Simulation summary

1. triclinic NiSbF5 (P-1): r2SCAN+U magnetic moment 0.00 μB per formula unit
2. CrInF6 (R-3): DFT-PBEsol net moment 3.00 μB/formula unit
3. orthorhombic Hg2ZnS3 (Imm2): r2SCAN+rVV10 magnetic moment 0.00 μB/formula unit
4. SrTa2V2O11 (Cm): DFT-r2SCAN net magnetisation 0.00 μB per formula unit
5. Cr2GeC MAX phase: revPBE+D3 (remark: in its own antiferromagnetic order) net moment per formula unit 0.00 μB
6. monoclinic ScTaS4 (P2): r2SCAN+rVV10 magnetic moment 0.00 μB per formula unit
7. tetragonal ZnInAlGeSb4 (I-4): DFT-HSE06 net magnetic moment 0.00 μB per formula unit
8. orthorhombic EuPtAs2 (Cmcm): DFT-r2SCAN (remark: another spin order may be lower) net magnetic moment 6.83 μB per formula unit